First-principles data

Ti4InGeC2 (P-6m2) was studied in r2SCAN meta-GGA, where its germanium 4s occupation number per atom equals 1.5, its Ge 4s-band center vs. EF (occupied states) equals -8.74 eV, its germanium 4p occupation number per atom equals 2.9, its Ge 4p-band center vs. EF (occupied states) equals -3.17 eV, its carbon 2p occupation number per atom equals 3.4 and its C 2p-band center vs. EF (occupied states) equals -3.64 eV. L12 PtCu3 (pressure: 3 GPa) was studied in SCAN, where its volume per atom equals 12.1 Å^3/atom. Within r2SCAN meta-GGA, CaAlF5 (P21/c) is found to have an electron–LO-phonon coupling constant αe of 4.11, an electron-polaron binding energy Eb of 252 meV, an e⁻ polaron eff. mass of 1.5 m_0, a hole Fröhlich coupling constant of 18.0 and a mean polar LO phonon energy of 58 meV. SrCaOTe (P4/nmm) was studied in r²SCAN shifted to the HSE06 gap, where its refractive index n (λ → ∞) equals 2.22, its high-frequency dielectric constant equals 4.92, its index of refraction at 589 nm equals 2.35, its birefringence in the long-wavelength limit equals 0.087, its birefringence at 589 nm equals 0.127 and its direct absorption onset at α = 1 μm⁻¹ equals 3.00 eV. Within HSE06 hybrid DFT, the (111) surface of Ca3ZnO4 (P4/mmm) (ending in CaO over ZnO, from the bulk band edges) is found to have a surface electron affinity χ of 0.85 eV. Within r2SCAN meta-GGA, neutral Zr on the In site (site 1 of 2) in Zr12In3Ga intermetallic (P4/mmm) (supercell size: 32 atoms, reference: pure elements) is found to have a formation energy E_f of 1.84 eV. Li7N2At (R3m) was studied in r²SCAN shifted to the HSE06 gap, where its calculated excess of the optical onset over the energy gap equals 0.10 eV, its direct absorption onset at α = 10 μm⁻¹ equals 3.44 eV, its direct-transition absorption coefficient α(589 nm) equals 0.00 per μm and its ideal solar conversion efficiency of a 0.5 micron thick PV cell without phonon-assisted absorption equals 11.3 %. SrMnO2I (Cmcm) was studied in r²SCAN+U, where its separation of the two highest valence bands in the VBM spin channel equals 0.00 eV. Within r²SCAN with HSE06 band edges, CaHf on amorphous HfO2 (remark: a learned potential made the glass; doubtful) is found to have an EF − Ev at the interface of 4.613 eV. Within HSE06 hybrid DFT, the (10-10) surface of ScZrN2 (R-3m) (9.2 Å film) is found to have a calculated electronic band gap of 0.00 eV. Within r²SCAN+rVV10, YMnTe3 (yttrium manganese telluride) (P21/m) is found to have a calculated electronic band gap of 0.00 eV. Y2Rh3PtSi4 (yttrium rhodium platinum silicide) (P-4m2) was studied in r2SCAN meta-GGA, where its ħω_p (intraband, unscreened) equals 4.16 eV, its lowest unscreened intraband plasma energy over electric-field directions equals 2.66 eV, its lowest plasmon frequency equals 18.32 eV, its quasi-static Q_LSPR (−ε1/ε2) at 633 nm equals 0.29, its solar absorptivity of the opaque material equals 42 % and its visible light transmittance of a 10 nm film equals 36 %. Within DFT (PBEsol), the (010) surface of WIrO4 (Cmmm) (6.7 Å film) is found to have a surface formation energy of 1.21 J/m². Within r²SCAN with HSE06 band edges, substitutional Ge on the Ga site in half-Heusler TaPtGa (remark: further charges may be stable) is found to have an ε(+/0) − Ev of 1.62 eV and an Ec − ε(+/0) of 0.01 eV. La2Ni9Zn intermetallic (Cmmm) was studied in r2SCAN meta-GGA, where its μ0M equals 0.14 T and its DOS spin polarization at EF equals -48 %. Within r2SCAN meta-GGA, Rh3Pt4 intermetallic (Immm) is found to have a μ0M of 0.35 T and a DOS spin polarization at EF of 20 %.